Simulation summary

Compound  Space group  Case  Theory  Remark  Result
Pd4GeSe8  R-3m, #166  -  r2SCAN  -  Bader volume averaged over Pd sites 15.9 Å3; Bader volume averaged over Ge sites 15.5 Å3; Bader volume averaged over Se sites 26.2 Å3
C15H13NO3  P-1, #2  -  r²SCAN+rVV10  -  mean Bader charge on carbon atoms 0.24 e; mean Bader charge on hydrogen atoms 0.09 e; mean Bader charge on oxygen atoms -1.16 e; mean Bader charge on nitrogen atoms -1.29 e
La2NOCl  P3m1, #156  in the unit cell of Ac2NOCl  r2SCAN  -  bulk modulus B 34 GPa
InSbS3  Cmc21  (010) surface  r²SCAN+rVV10  -  surface ionization potential 5.65 eV
chalcopyrite Ga2AsP  -  O_As  r²SCAN with HSE06 band edges  -  emission bandwidth at 300 K for electron capture by a center of charge 0 0.38 eV
CuAuGa2Se4  I-4, #82  -  r2SCAN  -  energy above the hull (EAH) 50 meV atom⁻¹; cohesive energy of the solid 3.36 eV atom⁻¹; D_calc 6.42 g/cm3; formation enthalpy with spin-orbit coupling -0.468 eV atom⁻¹
BaPd3Sb  Imma, #74  -  r2SCAN  -  volume per atom 24.1 Å³/atom
AgBi7O8Cl8  P4mm, #99  -  HSE06+D3  -  ΔEf -1.14 eV atom⁻¹
Ra2Fe2O5  P4/mmm  -  r²SCAN+U  -  electron effective mass in the ab plane 0.94 m₀; electron mass parallel to the c-axis 0.65 m₀
SrYO(BO3)  Pnma, #62  absolute temperature 600 K  r2SCAN  -  lattice heat conductivity 2.0 W/(m·K); monoisotopic lattice thermal conductivity 2.0 W/(m·K); phonon thermal conductivity for a grain size of 100 nm 1.7 W/(m·K); lattice thermal diffusivity 0.73 mm²/s; volumetric specific heat at constant volume 2.68 MJ/(m³ K); heat-capacity-weighted mean anharmonic linewidth relative to frequency (%) 4.8
NaDySe2  R-3m, #166  Na_Dy  r²SCAN+rVV10 with HSE06 band edges  further charges may be stable  unpaired electron count excluding 4f shells at charge -1 1; unpaired electron count excluding 4f shells at charge -2 0.00
molybdic anhydride-II  -  Cu_i, in equilibrium with the host's decomposition products  r²SCAN+rVV10 with HSE06 band edges  further charges may be stable  formation energy (charge +3, Fermi level at VBM) -3.16 eV; formation energy (charge +2, Fermi level at VBM) -2.63 eV; formation energy (charge +1, Fermi level at VBM) -0.86 eV; formation energy (charge 0, Fermi level at VBM) 1.97 eV
K3AlSb2  Ibam, #72  -  r²SCAN+rVV10  -  energy above the hull (EAH) 0.0 meV atom⁻¹; cohesive energy of the solid 2.58 eV atom⁻¹; D_calc 2.91 g/cm3; formation enthalpy with spin-orbit coupling -0.564 eV atom⁻¹
potassium zinc orthophosphate  Pna21, #33  -  r²SCAN shifted to the HSE06 gap  -  long-wavelength refractive index 1.57; high-frequency dielectric constant ε∞ 2.46; n(589 nm) 1.58; long-wavelength birefringence 0.012; birefringence at a wavelength of 589 nm 0.013; Abbe number (νd) 72
SrP8N14  Cmcm, #63  -  r2SCAN  -  energy above the hull (EAH) 0.0 meV atom⁻¹; cohesive energy of the solid 4.85 eV atom⁻¹; D_calc 3.27 g/cm3
Ba2YAg5S6  C2/m, #12  (010) biaxial strain, ε = +1%  r2SCAN  -  strain energy 1.505 meV atom⁻¹; mean biaxial stress (tension positive) 1.024 GPa